Simulation summary

[r2SCAN+rVV10] ScBiSe₂Te (R3m): unit-cell volume (hexagonal axes, Z = 3) = 425.3 Å³
[HSE] PbBrI (P-62m): conventional cell volume (9 atoms) = 292.6 Å³, volume per atom = 32.51 Å³
[rigid-ion Morse (force field)] GeSi2O6 (C222): volume of the unit cell = 268.0 Å³, number of formula units Z = 2
[r²SCAN] KPaF₆ (Cmme): unit cell volume (Z = 4) = 536.6 Å³
[SevenNet-l3i5 (machine-learned potential)] Hf₂InTe₄ (P2/m): cell volume V = 243.1 Å³, number of formula units Z = 1, volume per atom = 34.73 Å³
[PET-OMat-S (machine-learned potential)] Zr₂CoGe (P2₁/m): unit cell volume = 143.5 Å³, number of formula units Z = 2
[r²SCAN] BiMgSbTeO₈ (C2): volume of the conventional unit cell = 580.3 Å³, number of formula units Z = 4, volume per atom = 12.09 Å³
[r²SCAN] Ga₅PAs₃Sb (Imm2): cell volume V (20 atoms) = 467.2 Å³, volume per atom = 23.36 Å³
[r2SCAN+rVV10] Mg2In12Sn10PTe23 (Imm2): cell volume V (Z = 2) = 2865 Å³
[GGA-PBEsol] Na₂SiO₃ (Cmc2₁): unit cell volume = 307.5 Å³, number of formula units Z = 4
[r2SCAN+rVV10] Mn4P2Se (R3m): unit-cell volume (hexagonal axes, Z = 3) = 417.5 Å³
[r²SCAN] NbC (P-6m2): cell volume (2 atoms) = 23.21 Å³, volume per atom = 11.60 Å³
[r2SCAN+rVV10] C₆H₅Ag₂ClO₅S (P2₁/c): cell volume V (80 atoms) = 921.6 Å³
[r²SCAN] Ta₂Si (Fddd): volume of the unit cell = 767.5 Å³, number of atoms in the cell = 48
[CHGNet 0.3.0+D3(BJ) (machine-learned potential)] HfNBr (Pmmn): unit cell volume (Z = 2) = 125.3 Å³, volume per atom = 20.88 Å³
[GGA-PBEsol] D8₈ Mn₅Si₃: conventional cell volume = 176.5 Å³, number of formula units Z = 2, volume per atom = 11.03 Å³
[r2SCAN+rVV10] NaTlCl₄ (I4₁/a): unit cell volume = 620.6 Å³, number of atoms in the cell = 24
[r²SCAN] LiInSe₂ (R-3m): unit-cell volume (hexagonal axes) = 260.5 Å³, number of formula units Z = 3
[MACE-MPA-0 (machine-learned potential)] AgSbO₃ (R-3c): unit cell volume (hexagonal axes, 30 atoms) = 377.7 Å³, volume per atom = 12.59 Å³
[r²SCAN] Rb₂Co₃S₄ (Ibam): volume of the unit cell (36 atoms) = 820.4 Å³
[r2SCAN+rVV10] KNaPbCl6 (P21): cell volume (Z = 2) = 483.7 Å³
[r²SCAN] CaZrIr2 (P4/mmm): unit-cell volume (Z = 1) = 75.26 Å³
[rev-vdW-DF2] Tl (Fm-3m): cell volume (4 atoms) = 121.2 Å³
[GGA-PBEsol] Nb (Fm-3m): cell volume = 72.28 Å³, number of atoms in the cell = 4
[DFT-LDA] Zr₂N (R-3m): volume of the conventional unit cell (hexagonal axes) = 140.5 Å³, number of formula units Z = 3
[GGA-PBEsol] Co₄AgSn₅ (P4/mmm): cell volume = 163.3 Å³, number of atoms in the cell = 10
[r2SCAN+rVV10] ScTi2Sn (Cmcm): unit cell volume (Z = 4) = 325.3 Å³
[MACE-MPA-0 (machine-learned potential)] TaP2SbO10 (P4mm): unit-cell volume = 216.1 Å³, number of formula units Z = 1
[r2SCAN+rVV10] Cs₂PbSn (Pmmn): volume of the conventional unit cell = 770.1 Å³, number of atoms in the cell = 16
[r²SCAN] CuGa₂ (Fm-3m): cell volume (Z = 4) = 190.1 Å³, volume per atom = 15.84 Å³
[r2SCAN+U] UCmO₄ (R-3m): unit cell volume (hexagonal axes) = 242.8 Å³, number of atoms in the cell = 18
[GGA-PBE] ErB₃O₆ (P2₁): volume of the conventional unit cell (Z = 2) = 172.0 Å³